DFT results

IrMgSb (space group Pnma, orthorhombic) was studied in r²SCAN, where its unscreened free-carrier plasma energy ħω_p equals 4.42 eV, its minimum unscreened plasma energy over polarizations equals 4.30 eV, its lowest bulk plasmon energy equals 18.06 eV, its plasmonic quality factor −ε1/ε2 at 633 nm equals 0.03, its percentage of solar radiation absorbed by an opaque slab equals 44 % and its T_lum (film thickness 10 nm) equals 34 %.

Within r²SCAN, GaSn3Sr2Zn4 (space group P-4m2, tetragonal) is found to have an unscreened free-carrier plasma energy ħω_p of 4.44 eV, a minimum unscreened plasma energy over polarizations of 1.86 eV, a lowest bulk plasmon energy of 12.33 eV, a percentage of solar radiation absorbed by an opaque slab of 43 %, a T_lum (film thickness 10 nm) of 18 % and a spectral width of the hyperbolic regime of 0.24 eV.

Within r²SCAN, AuCu3Ti4 (space group P4mm, tetragonal) is found to have an unscreened free-carrier plasma energy ħω_p of 3.55 eV, a minimum unscreened plasma energy over polarizations of 3.00 eV, a lowest bulk plasmon energy of 14.22 eV, a percentage of solar radiation absorbed by an opaque slab of 43 %, a T_lum (film thickness 10 nm) of 16 % and a spectral width of the hyperbolic regime of 0.00 eV.

Within r²SCAN, B2CaIr2Rh (space group Cmmm, orthorhombic) is found to have an unscreened free-carrier plasma energy ħω_p of 4.10 eV, a minimum unscreened plasma energy over polarizations of 3.91 eV, a lowest bulk plasmon energy of 18.11 eV, a percentage of solar radiation absorbed by an opaque slab of 51 %, a T_lum (film thickness 10 nm) of 27 % and a spectral width of the hyperbolic regime of 0.00 eV.

Tb4HfAl15 (space group R-3m) was studied in r²SCAN, where its unscreened free-carrier plasma energy ħω_p equals 3.97 eV, its minimum unscreened plasma energy over polarizations equals 3.54 eV, its lowest bulk plasmon energy equals 15.34 eV, its percentage of solar radiation absorbed by an opaque slab equals 38 %, its T_lum (film thickness 10 nm) equals 16 % and its spectral width of the hyperbolic regime equals 0.00 eV.

InLa2Rh5Zn2 (space group P4/mbm, tetragonal) was studied in r²SCAN, where its unscreened free-carrier plasma energy ħω_p equals 3.75 eV, its minimum unscreened plasma energy over polarizations equals 2.56 eV, its lowest bulk plasmon energy equals 11.41 eV, its plasmonic quality factor −ε1/ε2 at 633 nm equals 0.07, its percentage of solar radiation absorbed by an opaque slab equals 44 % and its T_lum (film thickness 10 nm) equals 29 %.

SnTeU (space group P4/nmm, tetragonal) was studied in r2SCAN+rVV10, where its unscreened free-carrier plasma energy ħω_p equals 2.17 eV, its minimum unscreened plasma energy over polarizations equals 1.00 eV, its lowest bulk plasmon energy equals 15.92 eV, its percentage of solar radiation absorbed by an opaque slab equals 53 %, its T_lum (film thickness 10 nm) equals 43 % and its spectral width of the hyperbolic regime equals 0.00 eV.

B6BaNi12 (space group R-3m, rhombohedral) was studied in r²SCAN, where its unscreened free-carrier plasma energy ħω_p equals 2.98 eV, its minimum unscreened plasma energy over polarizations equals 2.76 eV, its lowest bulk plasmon energy equals 16.79 eV, its plasmonic quality factor −ε1/ε2 at 633 nm equals 0.27, its percentage of solar radiation absorbed by an opaque slab equals 41 % and its T_lum (film thickness 10 nm) equals 28 %.

La4SiBiSe2 (space group P2/m) was studied in r2SCAN+rVV10, where its unscreened free-carrier plasma energy ħω_p equals 3.09 eV, its minimum unscreened plasma energy over polarizations equals 2.97 eV, its lowest bulk plasmon energy equals 0.81 eV, its width of the transparent region above the plasmon frequency equals 0.00 eV, its percentage of solar radiation absorbed by an opaque slab equals 65 % and its T_lum (film thickness 10 nm) equals 48 %.

GeSY (space group I4/mmm, tetragonal) was studied in r²SCAN, where its unscreened free-carrier plasma energy ħω_p equals 5.51 eV, its minimum unscreened plasma energy over polarizations equals 1.15 eV, its lowest bulk plasmon energy equals 17.51 eV, its plasmonic quality factor −ε1/ε2 at 633 nm equals 0.53 and its percentage of solar radiation absorbed by an opaque slab equals 46 %.

Within r²SCAN, Ag4In2Mg3 (space group P-3m1, trigonal) is found to have an unscreened free-carrier plasma energy ħω_p of 6.70 eV, a minimum unscreened plasma energy over polarizations of 5.94 eV, a lowest bulk plasmon energy of 10.56 eV, a plasmonic quality factor −ε1/ε2 at 633 nm of 0.21, a percentage of solar radiation absorbed by an opaque slab of 29 % and a T_lum (film thickness 10 nm) of 13 %.

IrNiVW (space group Pmmm, orthorhombic) was studied in r²SCAN, where its unscreened free-carrier plasma energy ħω_p equals 5.64 eV, its minimum unscreened plasma energy over polarizations equals 5.45 eV, its lowest bulk plasmon energy equals 15.28 eV, its percentage of solar radiation absorbed by an opaque slab equals 35 %, its T_lum (film thickness 10 nm) equals 11 % and its spectral width of the hyperbolic regime equals 0.00 eV.

Within r²SCAN, Ir3RhSi4Y2 (space group P-4m2, tetragonal) is found to have an unscreened free-carrier plasma energy ħω_p of 4.03 eV, a minimum unscreened plasma energy over polarizations of 2.26 eV, a lowest bulk plasmon energy of 19.66 eV, a plasmonic quality factor −ε1/ε2 at 633 nm of 0.16, a percentage of solar radiation absorbed by an opaque slab of 43 % and a T_lum (film thickness 10 nm) of 30 %.

Within r²SCAN, Cu2NiSc4Zn (space group R-3m, rhombohedral) is found to have an unscreened free-carrier plasma energy ħω_p of 4.63 eV, a minimum unscreened plasma energy over polarizations of 4.41 eV, a lowest bulk plasmon energy of 13.32 eV, a plasmonic quality factor −ε1/ε2 at 633 nm of 0.06, a percentage of solar radiation absorbed by an opaque slab of 42 % and a T_lum (film thickness 10 nm) of 43 %.

BaInSr (space group Pnma, orthorhombic) was studied in r²SCAN, where its unscreened free-carrier plasma energy ħω_p equals 1.66 eV, its minimum unscreened plasma energy over polarizations equals 1.41 eV, its lowest bulk plasmon energy equals 9.20 eV, its plasmonic quality factor −ε1/ε2 at 633 nm equals 0.42, its percentage of solar radiation absorbed by an opaque slab equals 48 % and its T_lum (film thickness 10 nm) equals 41 %.

Within r²SCAN, Mg4Rh2SnSi (space group P-6m2) is found to have an unscreened free-carrier plasma energy ħω_p of 5.08 eV, a minimum unscreened plasma energy over polarizations of 1.55 eV, a lowest bulk plasmon energy of 14.61 eV, a plasmonic quality factor −ε1/ε2 at 633 nm of 0.08 and a percentage of solar radiation absorbed by an opaque slab of 44 %.

Within r²SCAN, Ga2PdSrZn (space group I-4m2, tetragonal) is found to have an unscreened free-carrier plasma energy ħω_p of 5.47 eV, a lowest bulk plasmon energy of 12.25 eV, a plasmonic quality factor −ε1/ε2 at 633 nm of 0.51, a percentage of solar radiation absorbed by an opaque slab of 34 %, a T_lum (film thickness 10 nm) of 31 % and a spectral width of the hyperbolic regime of 0.00 eV.

Within r²SCAN, Pt2SnTi (space group Cmcm, orthorhombic) is found to have an unscreened free-carrier plasma energy ħω_p of 3.84 eV, a minimum unscreened plasma energy over polarizations of 3.14 eV, a lowest bulk plasmon energy of 12.52 eV, a percentage of solar radiation absorbed by an opaque slab of 44 %, a T_lum (film thickness 10 nm) of 20 % and a spectral width of the hyperbolic regime of 0.00 eV.

SbSeTe2Y4 (space group P2/m, monoclinic) was studied in r2SCAN+rVV10, where its unscreened free-carrier plasma energy ħω_p equals 3.67 eV, its minimum unscreened plasma energy over polarizations equals 3.15 eV, its lowest bulk plasmon energy equals 15.77 eV, its percentage of solar radiation absorbed by an opaque slab equals 55 %, its T_lum (film thickness 10 nm) equals 63 % and its spectral width of the hyperbolic regime equals 0.00 eV.

Within r²SCAN, Sr3Au6Ge2Si (space group P-3m1) is found to have an unscreened free-carrier plasma energy ħω_p of 3.57 eV, a minimum unscreened plasma energy over polarizations of 3.12 eV, a lowest bulk plasmon energy of 11.40 eV, a percentage of solar radiation absorbed by an opaque slab of 50 %, a T_lum (film thickness 10 nm) of 26 % and a spectral width of the hyperbolic regime of 0.00 eV.

Within r²SCAN, AlNiZr2 (space group P-1, triclinic) is found to have an unscreened free-carrier plasma energy ħω_p of 2.68 eV, a minimum unscreened plasma energy over polarizations of 2.26 eV, a lowest bulk plasmon energy of 16.29 eV, a plasmonic quality factor −ε1/ε2 at 633 nm of 0.18, a percentage of solar radiation absorbed by an opaque slab of 40 % and a T_lum (film thickness 10 nm) of 25 %.

Cu3AsS (space group P21/m) was studied in r²SCAN, where its unscreened free-carrier plasma energy ħω_p equals 4.04 eV, its minimum unscreened plasma energy over polarizations equals 2.60 eV, its lowest bulk plasmon energy equals 2.39 eV, its width of the transparent region above the plasmon frequency equals 0.00 eV, its plasmonic quality factor −ε1/ε2 at 633 nm equals 1.1 and its percentage of solar radiation absorbed by an opaque slab equals 42 %.

Hf2Ni6Ge (space group P-3m1) was studied in r²SCAN, where its unscreened free-carrier plasma energy ħω_p equals 3.24 eV, its minimum unscreened plasma energy over polarizations equals 2.85 eV, its lowest bulk plasmon energy equals 15.19 eV, its plasmonic quality factor −ε1/ε2 at 633 nm equals 0.16, its percentage of solar radiation absorbed by an opaque slab equals 38 % and its T_lum (film thickness 10 nm) equals 19 %.

Within r²SCAN, B2Ir2Rh (space group P21/m, monoclinic) is found to have an unscreened free-carrier plasma energy ħω_p of 4.64 eV, a minimum unscreened plasma energy over polarizations of 4.31 eV, a percentage of solar radiation absorbed by an opaque slab of 42 %, a T_lum (film thickness 10 nm) of 25 %, a spectral width of the hyperbolic regime of 0.00 eV and an avg. Im ε_inter for λ from 800 to 2500 nm of 39.

Within r²SCAN, Ti2Ni2Pd (space group P4/mbm) is found to have an unscreened free-carrier plasma energy ħω_p of 2.81 eV, a minimum unscreened plasma energy over polarizations of 2.28 eV, a lowest bulk plasmon energy of 11.14 eV, a percentage of solar radiation absorbed by an opaque slab of 42 %, a T_lum (film thickness 10 nm) of 19 % and a spectral width of the hyperbolic regime of 0.00 eV.

ErCuAl (space group P-62m) was studied in r²SCAN, where its unscreened free-carrier plasma energy ħω_p equals 4.07 eV, its minimum unscreened plasma energy over polarizations equals 3.71 eV, its lowest bulk plasmon energy equals 14.62 eV, its plasmonic quality factor −ε1/ε2 at 633 nm equals 0.08, its percentage of solar radiation absorbed by an opaque slab equals 42 % and its T_lum (film thickness 10 nm) equals 24 %.

Within r²SCAN, Sr2CuSn3 (space group Fmmm) is found to have an unscreened free-carrier plasma energy ħω_p of 1.82 eV, a minimum unscreened plasma energy over polarizations of 1.36 eV, a lowest bulk plasmon energy of 11.69 eV, a percentage of solar radiation absorbed by an opaque slab of 54 %, a T_lum (film thickness 10 nm) of 24 % and a spectral width of the hyperbolic regime of 0.00 eV.

Within r²SCAN, HfNbSn (space group I4/mmm, tetragonal) is found to have an unscreened free-carrier plasma energy ħω_p of 3.76 eV, a minimum unscreened plasma energy over polarizations of 3.59 eV, a lowest bulk plasmon energy of 18.03 eV, a percentage of solar radiation absorbed by an opaque slab of 44 %, a T_lum (film thickness 10 nm) of 22 % and a spectral width of the hyperbolic regime of 0.00 eV.

GaNi3Y4 (space group Pmm2, orthorhombic) was studied in r²SCAN, where its unscreened free-carrier plasma energy ħω_p equals 3.02 eV, its minimum unscreened plasma energy over polarizations equals 1.68 eV, its lowest bulk plasmon energy equals 13.35 eV, its plasmonic quality factor −ε1/ε2 at 633 nm equals 0.29, its percentage of solar radiation absorbed by an opaque slab equals 39 % and its T_lum (film thickness 10 nm) equals 28 %.

Within r²SCAN, Hf2Co3Ru (space group R-3m) is found to have an unscreened free-carrier plasma energy ħω_p of 3.75 eV, a minimum unscreened plasma energy over polarizations of 3.65 eV, a lowest bulk plasmon energy of 16.72 eV, a percentage of solar radiation absorbed by an opaque slab of 37 %, a T_lum (film thickness 10 nm) of 14 % and a spectral width of the hyperbolic regime of 0.00 eV.

Within r²SCAN, Ca3Ni3Si2 (space group Pnma, orthorhombic) is found to have an unscreened free-carrier plasma energy ħω_p of 2.36 eV, a minimum unscreened plasma energy over polarizations of 1.20 eV, a lowest bulk plasmon energy of 13.37 eV, a plasmonic quality factor −ε1/ε2 at 633 nm of 0.54, a percentage of solar radiation absorbed by an opaque slab of 42 % and a T_lum (film thickness 10 nm) of 43 %.

Within r²SCAN, Pd2Sc5 (space group Cccm, orthorhombic) is found to have an unscreened free-carrier plasma energy ħω_p of 2.20 eV, a minimum unscreened plasma energy over polarizations of 1.89 eV, a lowest bulk plasmon energy of 11.88 eV, a plasmonic quality factor −ε1/ε2 at 633 nm of 0.18, a percentage of solar radiation absorbed by an opaque slab of 46 % and a T_lum (film thickness 10 nm) of 31 %.